DFT results

## tetragonal InGaP2 (100) [zincblende (110)] covered by tetragonal Y2BiO2 (001), coincidence cell 2
r²SCAN+rVV10 results
remark: this method failed a lab check: work of separation
ideal work of separation: 1.94 J/m2